DFT results

Compound  Theory  Remark  Result
tetragonal TeO2(110)/trigonal MgBr2(0001) interface  r2SCAN+rVV10 with HSE06 band edges  -  valence band offset of the film with respect to the substrate 1.69 eV; conduction band offset of the film with respect to the substrate 0.35 eV
F-43m AlAs(110) on P63/mmc WSe2(0001)  r2SCAN+rVV10 with HSE06 band edges  -  valence band offset of the film with respect to the substrate -0.62 eV; conduction band offset of the film with respect to the substrate -0.05 eV
cubic CdF2(111)/rhombohedral KLuS2(0001) interface  r2SCAN+rVV10 with HSE06 band edges  -  valence band offset of the film with respect to the substrate -4.78 eV; conduction band offset of the film with respect to the substrate -2.83 eV
cubic AgBr(100)/cubic NaBr(100) interface  r2SCAN+rVV10 with HSE06 band edges  -  valence band offset of the film with respect to the substrate 1.62 eV; conduction band offset of the film with respect to the substrate -1.78 eV
rhombohedral Cs2O(0001)/cubic InP(111)B interface  r2SCAN+rVV10 with HSE06 band edges  -  valence band offset of the film with respect to the substrate -0.0964 eV; conduction band offset of the film with respect to the substrate 0.789 eV
cubic SrTiO3(110)/cubic AlAs(110) interface  r2SCAN+rVV10 with HSE06 band edges  -  valence band offset of the film with respect to the substrate -3.18 eV; conduction band offset of the film with respect to the substrate -1.83 eV
monoclinic Ga2O3(100)/tetragonal AgAlS2(101) interface  r2SCAN+rVV10 with HSE06 band edges  -  valence band offset of the film with respect to the substrate -2.55 eV; conduction band offset of the film with respect to the substrate -1.57 eV
rock-salt MgO(100)/cubic InAs(110) interface, coincidence cell 2  r2SCAN+rVV10 with HSE06 band edges  -  valence band offset of the film with respect to the substrate -1.39 eV; conduction band offset of the film with respect to the substrate 5.02 eV
proustite Ag3AsS3(11-20)/rhombohedral TlErS2(0001) interface  r2SCAN+rVV10 with HSE06 band edges  4f levels left out  valence band offset of the film with respect to the substrate -0.581 eV; conduction band offset of the film with respect to the substrate -0.617 eV
P63mc PbI2(0001) [4H polytype] on I4/mmm Nd2O2Te(103)  r2SCAN+rVV10 with HSE06 band edges  4f levels left out  valence band offset of the film with respect to the substrate -2.17 eV; conduction band offset of the film with respect to the substrate -2.14 eV
P42/mnm SnO2(100) on C2/c SrGa4O7(001), fit 2  r2SCAN+rVV10 with HSE06 band edges  -  valence band offset of the film with respect to the substrate -0.228 eV; conduction band offset of the film with respect to the substrate -1.75 eV
tetragonal ZnSiAs2(100)/hexagonal CuAlO2(10-10) interface  r2SCAN+rVV10 with HSE06 band edges  -  valence band offset of the film with respect to the substrate 1.24 eV; conduction band offset of the film with respect to the substrate -0.57 eV
cubic NaCl(100)/cubic PbSe(100) interface  r2SCAN+rVV10 with HSE06 band edges  -  valence band offset of the film with respect to the substrate -3.36 eV
R-3m Sr3P2O8(0001) on R-3c LaAlO3(0001)  r2SCAN+rVV10 with HSE06 band edges  -  valence band offset of the film with respect to the substrate 0.392 eV; conduction band offset of the film with respect to the substrate 2.68 eV
P63/mmc GaS(0001) on P63/mmc MoTe2(0001), fit 2  r2SCAN+rVV10 with HSE06 band edges  -  valence band offset of the film with respect to the substrate -0.940 eV; conduction band offset of the film with respect to the substrate 0.129 eV
I-42d CdSiAs2(110) on P-4m2 AlGaAs2(100) [zincblende (110)]  r2SCAN+rVV10  not checked against measurements  valence band offset of the film with respect to the substrate 0.06 eV; conduction band offset of the film with respect to the substrate -0.20 eV
orthorhombic SiSe2(110)/orthorhombic BaZnF4(010) interface  r2SCAN+rVV10 with HSE06 band edges  -  valence band offset of the film with respect to the substrate 2.73 eV; conduction band offset of the film with respect to the substrate -1.78 eV
chalcopyrite MgGeAs2(100)/cubic GaAs(100) interface, coincidence cell 2  r2SCAN+rVV10 with dielectric-dependent hybrid r2SCAN band edges  not checked against measurements  valence band offset of the film with respect to the substrate -0.35 eV; conduction band offset of the film with respect to the substrate -0.01 eV
cubic RuGe(100)/cubic C(100) interface  r2SCAN+rVV10 with HSE06 band edges  -  valence band offset of the film with respect to the substrate 0.942 eV; conduction band offset of the film with respect to the substrate -3.81 eV
cubic BeS(110)/tetragonal AlInP2(100) [zincblende (110)] interface  r2SCAN+rVV10 with HSE06 band edges  -  valence band offset of the film with respect to the substrate -1.66 eV; conduction band offset of the film with respect to the substrate 0.228 eV
P-4m2 AlGaAs2(112) [zincblende (110)] on I4/m CsAgO(110)  r2SCAN+rVV10 with HSE06 band edges  -  valence band offset of the film with respect to the substrate -0.08 eV; conduction band offset of the film with respect to the substrate -1.06 eV
Cmm2 V2MoO8(010) on F-43m ZnS(110)  r2SCAN+rVV10 with HSE06 band edges  -  valence band offset of the film with respect to the substrate -1.13 eV; conduction band offset of the film with respect to the substrate -2.58 eV
orthorhombic MoO3(100)/half-Heusler VFeSb(110) interface  r2SCAN+rVV10 with HSE06 band edges  -  valence band offset of the film with respect to the substrate -2.50 eV; conduction band offset of the film with respect to the substrate -0.742 eV
chalcopyrite MgGeAs2(001)/hexagonal InGaO3(11-20) interface  r2SCAN+rVV10 with HSE06 band edges  -  valence band offset of the film with respect to the substrate 2.62 eV; conduction band offset of the film with respect to the substrate 0.837 eV
hexagonal MoTe2(0001)/trigonal La2O3(0001) interface  r2SCAN+rVV10 with HSE06 band edges  -  valence band offset of the film with respect to the substrate 1.41 eV; conduction band offset of the film with respect to the substrate -2.65 eV
trigonal BaZnO2(01-12)/orthorhombic PbZrO3(001) interface  r2SCAN+rVV10 with HSE06 band edges  -  valence band offset of the film with respect to the substrate -0.50 eV; conduction band offset of the film with respect to the substrate -0.06 eV
6H SiC(0001)B/tetragonal HfO2(101) interface  r2SCAN+rVV10 with HSE06 band edges  -  valence band offset of the film with respect to the substrate 1.78 eV; conduction band offset of the film with respect to the substrate -1.61 eV
R-3c AlF3(10-11) on P3121 AlPO4(0001), fit 2  r2SCAN+rVV10 with HSE06 band edges  -  valence band offset of the film with respect to the substrate -3.11 eV; conduction band offset of the film with respect to the substrate -0.205 eV
cubic LaAlO3(110)/triclinic CaGe2O5(10-1) interface  r2SCAN+rVV10 with HSE06 band edges  -  valence band offset of the film with respect to the substrate 0.87 eV; conduction band offset of the film with respect to the substrate 1.07 eV
hexagonal K3As(10-10)/tetragonal InGaAs2(100) [zincblende (110)] interface  r2SCAN+rVV10 with HSE06 band edges  -  valence band offset of the film with respect to the substrate 0.11 eV; conduction band offset of the film with respect to the substrate 0.28 eV
Cmcm CaPtO3(010) on P63/mmc Zr2N2S(0001)  r2SCAN+rVV10 with HSE06 band edges  -  valence band offset of the film with respect to the substrate -1.71 eV; conduction band offset of the film with respect to the substrate -0.03 eV
P63mc CdSe(10-10) on Pbcn AlTaO4(010)  r2SCAN+rVV10 with HSE06 band edges  -  valence band offset of the film with respect to the substrate 1.97 eV; conduction band offset of the film with respect to the substrate -1.55 eV